* cubic Mn2O7Re2 (Fd-3m): PBEsol (remark: another spin order may be lower) magnetic moment per formula unit 9.98 μB